First-principles data

| compound | space group | method | result |
|---|---|---|---|
| rubidium selenate (Rb2SeO4) | Pnma | r2SCAN | Cv(50 K) 63.0 J/(mol K); Cv(100 K) 93.8 J/(mol K); Cv(200 K) 122.5 J/(mol K); Cv(298 K) 139.3 J/(mol K); Cv(600 K) 161.7 J/(mol K); Cv(1000 K) 169.4 J/(mol K) |
| Sr₂NiTaO₆ | I4/m | r2SCAN+U | convex hull distance ΔE_hull 31 meV per atom; total density of states (TDOS) at EF 0.04 per eV per atom; bare Sommerfeld coefficient 1.0 mJ/(mol K²); crystal density 7.03 g cm⁻³; formation energy per atom including spin-orbit coupling -2.792 eV/atom |